Calculated properties

* RuSiV₂ in P4₁22, tetragonal, spin-orbit: if heavy: anisotropic Eliashberg theory in r²SCAN r2SCAN superconducting critical temperature from the anisotropic Eliashberg equations with any spin–orbit coupling (SOC) correction applied 1.9 K
* MoSi in P213: anisotropic Eliashberg theory in r²SCAN r2SCAN superconducting critical temperature from the anisotropic Eliashberg equations with any spin–orbit coupling (SOC) correction applied 11.5 K
* N₄Nb₅ in I4/m, tetragonal: anisotropic Eliashberg theory in r²SCAN r2SCAN superconducting critical temperature from the anisotropic Eliashberg equations with any spin–orbit coupling (SOC) correction applied 20.7 K